At the HSE06 level, monoclinic Mo7SiS16 in Cm shows a theoretical energy gap of 0.3 eV.

At the r2SCAN level, cubic ThPb3 intermetallic in Pm-3m shows a PDOS(EF) of thorium 6d orbitals per eV per atom of Th of 0.58, a PDOS(EF) of thorium 5f orbitals per eV per atom of Th of 0.74, a PDOS(EF) of lead 6s orbitals per eV per atom of Pb of 0.059 and a PDOS(EF) of lead 6p orbitals per eV per atom of Pb of 0.48.

At the r2SCAN level, glassy Zr4B (remark: a learned potential made the glass) shows a harmonic lattice specific heat CV at 100 K of 0.199 J/g·K, a harmonic lattice specific heat CV at 150 K of 0.247 J/g·K, a harmonic lattice specific heat CV at 200 K of 0.273 J/g·K, a harmonic lattice specific heat CV at 250 K of 0.289 J/g·K, a harmonic lattice specific heat CV at 300 K of 0.300 J/g·K and a harmonic lattice specific heat CV at 400 K of 0.312 J/g·K.

According to PET-OMAD-S (machine-learned potential), hexagonal tantalum vanadium nitride (Ta5VN6) in P-6 has a lowest zone-center optical phonon frequency (negative if imaginary) of 156.1 1/cm.

At the r2SCAN level, Rb2GaB5O10·4H2O in C2221 shows a density-of-states mass of conduction electrons of 0.58 m_e, a Nc at 300 K of 1.1e+19 cm⁻³, a CB1–CB2 separation of 0.47 eV, an effective mass of holes of 11 m_e, a hole DOS mass mdh of 7.9 m_e and a valence band effective density of states Nv at 300 K of 5.6e+20 cm⁻³.

At the r2SCAN level, tetragonal titanium aluminum silicide (Ti4AlSi7) in I-4m2 shows a bulk modulus B0 of 136 GPa.

At the r2SCAN level, tetragonal zirconium tantalum ruthenium silicide (Zr2TaRu5Si2) in P4/mbm shows an average interband dielectric loss factor ε″ over the 800–2500 nm band of 15.

According to r2SCAN, orthorhombic Ir2In2Ga intermetallic in Immm has a R at λ = 450 nm of 35 %, a R at λ = 550 nm of 39 %, a R at λ = 633 nm of 48 % and a R at λ = 650 nm of 50 %.